{"compound": "BaO7Si2Zn2", "space_group": "No. 63", "system": "applied [100]–[001] shear of +1.5%", "method": "DFT (PBEsol)", "CBM effective mass [m_0]": 0.41}
{"compound": "tugtupite (AlBeClNa4O12Si4)", "method": "HSE06 hybrid DFT", "calculated smallest direct band-gap energy Eg,dir [eV]": 6.54, "bandgap calculated with spin–orbit coupling (SOC) [eV]": 6.44}
{"compound": "orthorhombic AsCr", "method": "optB88-vdW", "K0 [GPa]": 85}
{"compound": "Rb2TiCl4Br2", "space_group": "I4/mmm", "method": "HSE06 hybrid DFT", "crystallographic density Dx [g/cm³]": 3.095, "average nearest-neighbor distance [Å]": 2.670, "lattice constant a [Å]": 7.319, "cell length c [Å]": 10.42, "average distance from the Ti site to its 6 nearest neighbors [Å]": 2.397}